| Crystal | Space group | Case | Theory | Remark | Result |
|---|---|---|---|---|---|
| Cd$_{2}$HgS$_{2}$Se | I$\bar{4}$m2, tetragonal | neutral antisite Hg on the Cd sublattice, 30-atom simulation cell | LDA | - | computed HOMO-LUMO gap 0.019 eV |
| CdHg$_{4}$Zn$_{3}$S$_{8}$ | P3m1, trigonal | - | PBEsol | - | computed HOMO-LUMO gap 0.101 eV |
| InGaAsSb | I2$_{1}$2$_{1}$2$_{1}$, orthorhombic | Ge replacing As, 25% Ge doping | HSE06 | - | computed HOMO-LUMO gap 0.000 eV |
| Sn2Ge5Si | Pmm2 | neutral Sn-on-Ge antisite (site 1 of 5), 32-atom cell | optPBE-vdW | - | computed HOMO-LUMO gap 0.000 eV |
| InAl$_{3}$As$_{3}$Sb | Amm2, orthorhombic | neutral antisite In on the Sb sublattice, 32-atom simulation cell | rSCAN | - | computed HOMO-LUMO gap 0.000 eV |
| In$_{5}$AlAs$_{3}$Sb$_{3}$ | Pm, monoclinic | Cd replacing In (site 4 of 5), 1 in every 10 substituted | PBEsol | - | computed HOMO-LUMO gap 0.000 eV |
| Hg$_{2}$Zn$_{2}$Se$_{3}$Te | R3m, rhombohedral | S replacing Te, 1 in every 4 substituted | LDA | - | computed HOMO-LUMO gap 0.000 eV |
| RbGaBiH | P3m1, trigonal | Se replacing Bi, 1 in every 9 substituted | PBEsol | - | computed HOMO-LUMO gap 0.000 eV |
| Ta$_{2}$RuNiSi$_{2}$ | R3m, rhombohedral | neutral Si interstitial, 24-atom simulation cell | HISS | doubtful: a label or description may not fit the structure that was computed | computed HOMO-LUMO gap 0.064 eV |
| β-Li$_{3}$PO$_{4}$ | Pmn2$_{1}$, orthorhombic | N replacing O (site 3 of 3), 1 in every 16 substituted | DD-r²SCANH | - | computed HOMO-LUMO gap 5.608 eV; total magnetic moment per cell 1 Bohr magnetons; max. atomic spin moment m$_{s}$ 0.589 Bohr magnetons |
| Hf$_{3}$Sn$_{2}$S$_{2}$Se$_{8}$ | P$\bar{3}$m1, trigonal | Sb replacing Sn, 1 in every 6 substituted | r2SCAN | - | computed HOMO-LUMO gap 0.000 eV |
| Ta3Al2C | P4132 | Cl substituting for C, 1 in 4 | PBEsol | - | computed HOMO-LUMO gap 0.000 eV |
| BaAu$_{2}$GeTe$_{4}$ | I222, orthorhombic | - | PBE0 | - | computed HOMO-LUMO gap 1.038 eV |
| ScInMn$_{2}$O$_{6}$ | R3, rhombohedral | Ge replacing In, 1 in every 4 substituted | HSE06 | - | computed HOMO-LUMO gap 1.048 eV; total magnetic moment per cell 33 Bohr magnetons; max. atomic spin moment m$_{s}$ 4.524 Bohr magnetons |
| B20 CoSi | P2$_{1}$3, cubic | - | HSE06 | - | computed HOMO-LUMO gap 0.000 eV |
| GeSi$_{3}$ | Pm, monoclinic | Bi replacing Ge (next to 3 Ge and 1 Si), 1 in every 8 substituted | GFN1-xTB (tight binding) | - | computed HOMO-LUMO gap 0.000 eV |
| NaH$_{3}$N$_{2}$C$_{2}$O$_{3}$ | P2$_{1}$/m, monoclinic | P replacing O (site 1 of 3), 1 in every 12 substituted | PBEsol | - | computed HOMO-LUMO gap 0.495 eV |
| Ca$_{3}$MnN$_{3}$ | Cmcm, orthorhombic | - | PBEsol | - | computed HOMO-LUMO gap 0.049 eV |
| Ga$_{7}$AlN$_{6}$P$_{2}$ | Pm, monoclinic | neutral interstitial O, 32-atom simulation cell | HISS | - | computed HOMO-LUMO gap 1.244 eV |
| GaAlAsSb | P3m1, trigonal | - | HSE06 | - | computed HOMO-LUMO gap 0.454 eV |
| Zn$_{2}$SnSi$_{2}$O$_{8}$ | C2/m, monoclinic | neutral antisite Sn on the Zn sublattice, 26-atom simulation cell | HISS | - | computed HOMO-LUMO gap 2.330 eV |
| SnSiGe2 | Pmm2 | - | AM05 | doubtful: the k-points may have missed a band edge, or a crossing of bands | computed HOMO-LUMO gap 0.148 eV |
| CaIn$_{2}$O$_{4}$ | Cmcm, orthorhombic | P replacing O (next to 2 Ca and 3 In), 1 in every 16 substituted | HSE06 | - | computed HOMO-LUMO gap 1.018 eV; total magnetic moment per cell 1 Bohr magnetons; max. atomic spin moment m$_{s}$ 0.416 Bohr magnetons |
| NaBiHf2O6 | C2/m | Nb substituting for Hf, 1 in 6 | HISS | - | computed HOMO-LUMO gap 2.761 eV; total magnetic moment per cell 1 Bohr magnetons |